[HSE06 + SOC] Ga0.75In0.25As/Ge heterostructure on a (110) Ge substrate (remark: this method failed a lab check: barrier for electrons): electron barrier from the first layer into the second = 0.169 eV
[r²SCAN+rVV10, corrected for spin-orbit coupling] BiO(IO3) (Pca21, no. 29): computed band gap = 2.5 eV; vs experiment: optical gap = 3.13 eV (orthorhombic, powder, 298 K, indirect, UV-vis diffuse reflectance)
[r2SCAN] IrSb2 (P21/c, no. 14): bulk modulus = 129 GPa
[r2SCAN] MgAu2Zn5 (Immm, no. 71): permittivity at 633 nm (ε1) = -22, permittivity at 633 nm (ε2) = 21
[r2SCAN] Cu3ZrO4 (P1, no. 1): largest atomic moment = 0.59 μB, magnetisation = 0.03 T, size of the spin polarisation at Fermi level = 95 %, lead of parallel spins over the best other order = -33 meV per magnetic atom
[r2SCAN] ScZrSe3 (P-6c2, no. 188): bulk modulus = 46 GPa
[r2SCAN] MgZrRhZn (F-43m, no. 216): states at the Fermi level = 0.62 per eV per atom
[r²SCAN with HSE06 band edges] AgZn3GaS5 (P1, no. 1), Ag-on-Zn antisite defect, site at 0.01 0.79 0.41, multiplicity 1, Wyckoff letter a (remark: further charges may be stable): transition level above valence band (0/-1) = 0.66 eV, transition level below conduction band (0/-1) = 2.19 eV
[r2SCAN] Ag2TiTe3O12 (C2/m, no. 12) (remark: has imaginary modes; without LO-TO splitting): highest zone-center phonon frequency = 863 cm-1
[r2SCAN] Ca2Pd4CuSb3 (P-4m2, no. 115): permittivity at 633 nm (ε1) = -4.3, permittivity at 633 nm (ε2) = 11
[PBEsol+U] MgMnMo2O8 (P2, no. 3), (010) in-plane biaxial strain of -0.5%: net magnetic moment = 0.4 μB/atom
[r²SCAN+rVV10] In3BrCl5 (Cmmm, no. 65): volume = 31 Å³/atom
[r²SCAN with independent particles and HSE06's gap] In2TeS (P3m1, no. 156): spread of the onset of absorption between polarisations = 0.00 eV, electronic permittivity by independent particles = 7.14, limiting solar efficiency of a film 500 nm thick = 10.5 %, absorption coefficient at 589 nm = 6.38 per μm
[r2SCAN] Sc2Mg2Cu2AgZn (P-4m2, no. 115): electrons per atom (filled shells, Zn 3d) = 10, band centre from the Fermi level (filled shells, Zn 3d) = -7.40 eV
[r2SCAN] MoRh0.267Ir0.733 (Pmma, no. 51), disordered solid solution: mixing energy = -2.8 meV/atom, interaction parameter = -0.029 eV per shared site, density = 14.97 g/cm³, volume above Vegard's law = 0.0 %
[r²SCAN+U shifted to the HSE06 gap] MgVSi2O6 (C2/c, no. 15): refractive index at long wavelengths = 1.69, electronic permittivity = 2.86, refractive index at 589 nm = 1.71, birefringence at long wavelengths = 0.014, birefringence at 589 nm = 0.015, Abbe number = 55